First-principles data

F6MgTi in Fm-3m, #225 was studied in DFT (r2SCAN), where its cell volume V (Z = 4) equals 452.4 Å³ and its volume per atom equals 14.14 Å³. CuMgO2 in Cmmm was studied in r2SCAN+U, where its unit cell volume (16 atoms) equals 150.7 Å³ and its volume per atom equals 9.420 Å³. BaBe2N2 in I4/mcm, #140 was studied in DFT (r2SCAN), where its unit cell volume equals 268.8 Å³ and its number of atoms in the cell equals 20. ThPt2Si2 in I4/mmm was studied in DFT (PBEsol), where its unit cell volume (10 atoms) equals 176.0 Å³. AlCoCuTi in P4mm, #99 was studied in DFT (r2SCAN), where its unit cell volume (4 atoms) equals 51.10 Å³. VWTi2O8 in Pmmm was studied in DFT (PBEsol), where its unit cell volume equals 124.9 Å³ and its number of atoms in the cell equals 12. Within DFT (r2SCAN), NaCd2InS4 in Cm is found to have a unit cell volume (Z = 2) of 416.1 Å³ and a volume per atom of 26.01 Å³. Within DFT (PBEsol), CO2Ta2W in Amm2, #38 is found to have a conventional cell volume (Z = 2) of 131.9 Å³. Within DFT (PBEsol), AlGa2InSb4 in R3m, #160 is found to have a volume of the conventional unit cell (hexagonal axes) of 726.3 Å³, a number of formula units Z of 3 and a volume per atom of 30.26 Å³. Co2Fe2NiPt in P4mm, #99 was studied in DFT (PBE), where its unit cell volume equals 72.80 Å³ and its number of atoms in the cell equals 6. Within r2SCAN0, AlKO8Si3 in P-1, #2 is found to have a cell volume V (26 atoms) of 358.5 Å³ and a volume per atom of 13.79 Å³. Cd6PdPtSr2 in Amm2, #38 was studied in DFT (PBEsol), where its volume of the unit cell equals 476.8 Å³, its number of formula units Z equals 2 and its volume per atom equals 23.84 Å³. Within DFT (PBEsol), HgSe2Te3Zn4 in R3m, #160 is found to have a cell volume (hexagonal axes) of 807.5 Å³ and a number of formula units Z of 3. BaSrSnTiO6 in Pmmm was studied in DFT (PBEsol), where its unit cell volume (Z = 1) equals 130.0 Å³. Within hybrid DFT (HSE06), Pb4SeTe3 in P4/mmm, #123 is found to have a cell volume of 267.1 Å³ and a number of formula units Z of 1. CaMgO5Zn3 in Imm2, #44 was studied in hybrid DFT (HSE06), where its cell volume (20 atoms) equals 257.7 Å³ and its volume per atom equals 12.89 Å³. Within DFT (r2SCAN), Nb3WAl2C2 in P3m1 is found to have a unit cell volume of 113.5 Å³ and a number of formula units Z of 1. ordered FrNa0.5Li1.5P in Pm, #6 was studied in hybrid DFT (HSE06), where its volume of the unit cell equals 220.7 Å³ and its number of atoms in the cell equals 8. Within PW91, rock-salt AlN is found to have a unit cell volume of 67.68 Å³ and a number of atoms in the cell of 8. ordered Hf0.5Zr0.25Ti0.25Cl4 in P1, #1 was studied in rev-vdW-DF2, where its volume of the conventional unit cell (20 atoms) equals 525.8 Å³. Ag2N2C2SO in Pm was studied in DFT-LDA, where its conventional cell volume equals 125.2 Å³ and its number of formula units Z equals 1. CaBSi in P-6m2 was studied in DFT-LDA, where its volume of the conventional unit cell (Z = 1) equals 45.52 Å³. Within DFT (r2SCAN), Fe2SbTe3 in P2_1, #4 is found to have a cell volume (12 atoms) of 284.2 Å³ and a volume per atom of 23.68 Å³. Within r2SCAN+rVV10, AuCu2InSn8 in I4/mmm, #139 is found to have a unit-cell volume of 590.0 Å³, a number of atoms in the cell of 24 and a volume per atom of 24.59 Å³. Within r2SCAN+rVV10, L21 Fe2SnTi is found to have a conventional cell volume of 228.0 Å³ and a number of formula units Z of 4. Bi2CTe in Cm, #8 was studied in SevenNet-l3i5 (machine-learned potential), where its volume of the conventional unit cell (8 atoms) equals 199.7 Å³. Within MACE-MPA-0 (machine-learned potential), FeNi12Pt3 in P4/mmm, #123 is found to have a unit cell volume of 191.5 Å³ and a number of formula units Z of 1. Within DFT (PBEsol), C4Sc3 in I4/m, #87 is found to have a volume of the unit cell of 1651 Å³ and a number of atoms in the cell of 140. Within DFT (r2SCAN), Ca5Fe6O14 in Cm, #8 is found to have a cell volume (50 atoms) of 688.0 Å³. Within PET-OMAD-S (machine-learned potential), Pb2Te3 in C2/c, #15 is found to have a unit cell volume (20 atoms) of 657.8 Å³. Li2Mg2SiTe in R-3m, #166 was studied in DFT (r2SCAN), where its cell volume V (hexagonal axes) equals 396.7 Å³ and its number of atoms in the cell equals 18. fcc Ir in Fm-3m was studied in DFT (r2SCAN), where its volume of the conventional unit cell (4 atoms) equals 56.85 Å³.